Simulation summary

Task: estimate the PET-MAD-S 1.6 (machine-learned potential) result for Al6N3As2P [Cm].
Answer: elastic Debye temperature 587.1 K

Task: estimate the r²SCAN+U+rVV10 result for the cobalt manganese oxide Co₂MnO₆ [P-1, #2].
Answer: energy above hull 164 meV/atom and density 4.92 g/cm³

Q: What does r2SCAN give for La₂GeS₅ [P2₁/c, #14] (at 600 kelvin)?
A: The lattice thermal conductivity is 0.91 W/(m K), the isotopically pure lattice thermal conductivity is 0.91 W/(m K), the lattice thermal conductivity in 100 nm grains is 0.77 W/(m K), the lattice thermal diffusivity is 0.54 mm²/s, the isochoric heat capacity is 1.68 MJ/(m³ K) and the heat capacity weighted anharmonic linewidth percent of frequency is 4.6.

Q: What does r2SCAN give for Mg₇In intermetallic [I4/mmm, #139]?
A: The unscreened plasma energy of free electrons is 7.22 eV, the least unscreened plasma energy over polarisations is 6.53 eV, the lowest plasmon is 11.29 eV, the plasmonic quality −ε1/ε2 at 633 nm is 2.7, the sunlight absorbed by an opaque piece is 12 % and the daylight through a 10 nm film is 22 %.

Q: What does r2SCAN give for the (11-1) surface of MgWO4 [P2/c] (ending in O over O and MgWO2)?
A: The surface energy is 0.53 J/m2.

Task: estimate the r2SCAN result for the zirconium molybdenum nitride ZrMo₂N [P4/nmm, #129] (using the ZrNb₂N cell parameters).
Answer: lowest optical phonon at the zone centre (negative if imaginary) 82.56 cm⁻¹

Q: What does r2SCAN give for Ba₃CuGa₄ intermetallic [Pmmn, #59]?
A: The resistivity times mean free path along worst axis is 143 ×10⁻¹⁶ Ω m².

Task: estimate the r2SCAN result for the strontium calcium zinc fluoride SrCaZnF₆ [P-31c, #163] (remark: without LO-TO splitting).
Answer: highest zone-center phonon 453 cm-1

Task: estimate the r²SCAN+U+rVV10 result for NiO(OH) [Cm].
Answer: density 4.71 g/cm³ and energy above competing phases 45 meV/atom
As measured, NiO(OH) (β) has a density of 4.68 g/cm³.

Task: estimate the r2SCAN result for Na₅Ca₂ intermetallic [I4/mmm, #139].
Answer: formation energy 0.02 eV/atom

Q: What does r²SCAN+rVV10 with HSE06 band edges give for the cubic SrHg (100)/wurtz-stannite Cu₂MgSiSe₄ (010) interface (remark: this method failed a lab check: a barrier's change between two metals on one substrate)?
A: The electron barrier is 0.68 eV and the hole barrier is 1.44 eV.

Task: estimate the r²SCAN+rVV10 with HSE06 band edges result for the cubic ScN (100)/rhombohedral KNdTe₂ (10-14) interface (remark: 4f levels left out).
Answer: valence offset (film less substrate) -0.20 eV and conduction offset (film less substrate) -0.87 eV